DFT results

According to r²SCAN+U, Ca2NbMoO6 (calcium niobium molybdenum oxide) [P21/c, #14] (at 600 K) has a frequency below which heat is carried in 100 nm grains (50%) of 89 cm-1 and a frequency below which heat is carried in 100 nm grains (90%) of 298 cm-1. According to DFT-r2SCAN, SrB2C2 [I4/mcm] (at 300 K) has a frequency below which heat is carried in 100 nm grains (50%) of 319 cm-1 and a frequency below which heat is carried in 100 nm grains (90%) of 675 cm-1.